[GGA-PBE] CsRbSe in R3̄: cell volume (hexagonal axes, Z = 18) = 3080 Å³, volume per atom = 57.03 Å³
[r²SCAN] Sc₆ZrIn₃ in P2₁/m: cell volume = 463.0 Å³, number of atoms in the cell = 20
[r²SCAN+rVV10] C8H12N2S2Zn2 in Cmc21: unit-cell volume (Z = 4) = 982.8 Å³, volume per atom = 9.450 Å³
[GGA-PBEsol] ZrRuCoGa in P4/nmm: cell volume = 113.7 Å³, number of formula units Z = 2
[TPSSh] Ca4HgO5 in I4/m: cell volume (Z = 2) = 279.8 Å³
[GGA-PBEsol] Pd3Te2 in R32: cell volume V (hexagonal axes) = 311.5 Å³, number of formula units Z = 3
[r²SCAN] lanthanum yttrium oxide (LaYO₃) in Cm: cell volume = 456.7 Å³, number of atoms in the cell = 30
[GFN1-xTB (tight binding)] SiGe in Cm: volume of the unit cell = 463.0 Å³, number of formula units Z = 10
[r²SCAN] Ag₃ZnO₂ in P4̄m2: volume of the conventional unit cell (Z = 1) = 87.66 Å³
[GGA-PBE] CrMoN₂ in P3̄m1: volume of the unit cell (Z = 4) = 146.9 Å³
[HSE] AgPS in Pnma: volume of the conventional unit cell = 251.1 Å³, number of formula units Z = 4, volume per atom = 20.92 Å³
[r²SCAN] WZ aluminum arsenide: volume of the unit cell (4 atoms) = 91.55 Å³
[LDA] ZrSeS₂ in Pm: unit cell volume (8 atoms) = 168.7 Å³
[r²SCAN+U] Mg₆ZnMnO₈ in P4/mmm: unit cell volume (16 atoms) = 153.9 Å³, volume per atom = 9.620 Å³
[GGA-PBEsol] RbAlC₂O₆ in R3̄: unit cell volume (hexagonal axes) = 364.5 Å³, number of formula units Z = 3, volume per atom = 12.15 Å³
[r²SCAN] lutetium monotelluride (LuTe) in P6̄m2: conventional cell volume = 55.28 Å³, number of formula units Z = 1